Simulation summary

We ran r²SCAN+rVV10 on Cd4MgS5 in R3m, rhombohedral and found that its average self-force constant of Mg is 105 N/m, its average self-force constant of Cd is 101 N/m and its average self-force constant of S is 129 N/m. We ran HSE06 + SOC on SnBe2GeP4 in I-4, tetragonal and found that its intrinsic charge-carrier density (n_i, 900 K) is 3.6e+15 per cm³. We ran DFT-r2SCAN on Co9CeSi4 in I4/mcm, tetragonal and found that its average partial charge on cerium by Bader partitioning is 1.62 e, its average partial charge on cobalt by Bader partitioning is -0.23 e and its average partial charge on silicon by Bader partitioning is 0.11 e. When a film of Sn on InGaAs2(110) is calculated with DFT-r2SCAN, the specific interfacial energy is 0.38 J m-2. When ZnTaZr2 in P4/mmm, tetragonal is calculated with DFT-r2SCAN (remark: elastically unstable), the elastic stiffness C11 is 121 GPa, the elastic stiffness C12 is 153 GPa, the elastic stiffness C13 is 98.5 GPa, the elastic stiffness C33 is 122 GPa, the elastic stiffness C44 is 65.7 GPa and the elastic stiffness C66 is 58.7 GPa. We ran DFT-r2SCAN on La3ONSe2 in C2/m, monoclinic (T/K = 600) and found that its κ_lat (a axis) is 1.2 W/mK, its lattice thermal conductivity along the b axis is 1.9 W/mK and its c-axis lattice thermal conductivity is 0.91 W/mK. We ran DFT-r2SCAN on CoTi6N in P-1, triclinic and found that its maximum sphere-projected spin moment is 1.21 μB. We ran DFT-r2SCAN on BaZn2Al6 in P4/mmm and found that its energy width ΔE of the hyperbolic window is 0.00 eV and its ⟨ε_2^inter⟩ (800–2500 nm) is 53.